Crystal, Symmetry, Case, lab value, Method, Remark, Result
monoclinic LiO8Ta3, C2/c, -, -, r²SCAN, -, ΔEf -3.04 eV per atom
VBO3, P21/m, -, -, HSE, -, max. abs. magnetic moment per V atom (within atomic spheres) 1.56 μB
trigonal Ge3O11Pb5, P3, -, "bulk modulus 39.44 GPa (trigonal, single crystal, 298 K, Hill average of single-crystal constants, adiabatic, resonance)", PBE0, -, bulk modulus 32 GPa
trigonal Cl6HgNpSn, P312, -, -, r²SCAN+rVV10, -, mean Bader charge on mercury atoms 0.07 e; mean Bader charge on neptunium atoms 2.29 e; mean Bader charge on tin atoms 1.38 e; mean Bader charge on chlorine atoms -0.62 e
AgZrTa, Cmme, -, -, HSE, -, calculated VBM–CBM gap 0.00 eV
orthorhombic PdScSe3Y, Cmcm, -, -, r²SCAN, -, density of states effective mass for electrons 1.1 m0; electron effective density of states (Nc) at 300 K 2.9e+19 per cm³; gap to the next-higher conduction band 0.19 eV; mh 0.66 m0; valence band DOS mass 1.2 m0; valence-band effective DOS at 300 K 3.4e+19 per cm³
hexagonal AlK3P4Sr3, P63mc, -, -, r²SCAN+rVV10, -, V/N 28.5 Å³ per atom
rhombohedral InOSc, R-3m, -, -, r²SCAN, -, Sc 3d partial density of states at the Fermi level per eV per Sc atom 0.53; In 5s partial density of states at the Fermi level per eV per In atom 0.10; In 5p partial density of states at the Fermi level per eV per In atom 0.57; O 2p partial density of states at the Fermi level per eV per O atom 0.031
orthorhombic CrHf5Ru4, Pmma, ruthenium-99 Mössbauer spectra, -, r²SCAN, -, average isomer shift relative to Ru metal -0.09 mm/s
ScZr3Co4, Pmmm, -, -, r²SCAN, -, net spin moment 0.40 Bohr magnetons per atom
trigonal CdTe2Zn, P3m1, tellurium-on-cadmium antisite defect (Te_Cd), -, r²SCAN+rVV10 with HSE06 band edges, further charges may be stable, photoluminescence linewidth at 300 K for recombination of a valence-band hole with the defect in charge state -2 0.30 eV
orthorhombic HfN4Zr2, Cmcm, -, -, r²SCAN+rVV10, -, V/N 12.1 Å³ per atom
triclinic Nb2S9, P-1, at 600 K, -, r²SCAN+rVV10, -, phonon frequency below which 50% of the heat is carried 36 cm⁻¹; phonon frequency below which 90% of the heat is carried 105 cm⁻¹
monoclinic ClFH4Rb6, C2/m, on the lattice of K6H4ClF, -, r²SCAN, doubtful, direction-averaged hole mass mh (harmonic mean) 1.685 m0
UO2Br2, Pnma, -, -, r²SCAN, -, average QTAIM atomic volume of U 16.4 Å³; average QTAIM atomic volume of O 16.6 Å³; average QTAIM atomic volume of Br 34.2 Å³
V4Ni, C2/m, on the lattice of V4Rh, -, HSE, without LO-TO splitting, maximum zone-center phonon frequency (no LO-TO splitting) 283 cm⁻¹
monoclinic GeK2Te4Th, P2/m, -, -, r²SCAN+rVV10, -, effective mass of electrons 0.84 m0
SrBi2, Cmcm, -, -, r²SCAN+rVV10, -, V/N 33.3 Å³ per atom
Y3PdIn3Ge2, P-62m, -, -, r²SCAN, -, "plasma energy 3.16 eV; vF,rms 4.43 ×10⁵ m/s; ρλ 23.4 ×10⁻¹⁶ Ω m²; lowest plasma frequency ωp 2.88 eV; ωp,max 3.28 eV; ρ × λ (best axis) 22.3 ×10⁻¹⁶ Ω m²"
cubic Cd3Te4Zn, P-43m, "zinc-on-cadmium antisite defect (Zn_Cd), in the growth that favours it most", -, r²SCAN+rVV10 with HSE06 band edges, -, formation energy for EF in the middle of the band gap 0.04 eV
cubic GaPtTa, F-43m, -, -, rMGGAC, doubtful, direction-averaged hole mass mh (harmonic mean) 0.304 m0
MgPd4Zn3, P4/mmm, -, -, HSE, -, V/N 14.5 Å³ per atom
monoclinic C3Sc4Sn3V2, C2/c, -, -, r²SCAN, -, density of states at the Fermi level with spin-orbit coupling 0.41 per eV per atom
hexagonal In3La3Pt2, P-62m, -, -, r²SCAN, -, bare conduction-electron plasma energy Ep 3.26 eV; unscreened plasma energy (minimum over polarisation directions) 2.59 eV; energy of the lowest plasmon mode 12.16 eV; Q_LSP (−ε′/ε″) at 633 nm 0.51; solar absorptivity of the opaque material 40 %; light transmittance τv of a 10 nm layer 34 %
L21 FeRu2Sn, -, -, -, r²SCAN, -, ε2 at 3 eV excluding the intraband (Drude) term 15; ε2 at 5 eV excluding the intraband (Drude) term 6.5
triclinic Au13Cu2, P-1, -, -, r²SCAN+SOC, -, density of electronic states g(E) within roughly 0.4 eV on either side of the Fermi level 0.291 states/eV per atom
cubic K2O6PmPu, Fm-3m, -, -, r²SCAN shifted to the HSE06 gap, -, direct absorption edge (α = 10 μm⁻¹) 3.33 eV; direct optical absorption coefficient α at λ = 589 nm 0.00 per μm; ideal solar cell efficiency for a 0.5 μm thick absorber with direct absorption only 2.2 %
Th3Co3Sb4, I-43d, -, -, r²SCAN, -, Co quadrupolar coupling magnitude 15.4 MHz; max. NQR freq. (Co) 3.29 MHz; electric field gradient (EFG) Vzz at antimony nuclei -6.51 ×10²¹ V/m²; (Vxx − Vyy)/Vzz at the Sb site 0.00; Sb quadrupolar coupling magnitude 85.5 MHz; max. NQR freq. (Sb) 25.7 MHz
Pd2PtAg, P4/mmm, -, -, GGA-PBEsol, -, frequency of the lowest Γ-point optical mode (negative values denote imaginary frequencies) 86.94 cm⁻¹
orthorhombic BaO3Pt, Pnma, temperature: 300, -, r²SCAN, -, "lattice thermal conductivity along the c axis at 300 K (BTE, r2SCAN) 2.71 W/(m K)"
orthorhombic Ni2Sc5, Ibam, -, -, r²SCAN, -, real part of the dielectric function at 633 nm 1.8; ε″(633 nm) 18
amorphous Ta56La25Hf19 oxide, -, -, -, r²SCAN with HSE06's shift, a learned potential made the glass, calculated optical band gap Eg from the Tauc plot 4.943 eV; refractive index at a wavelength of 633 nm 2.072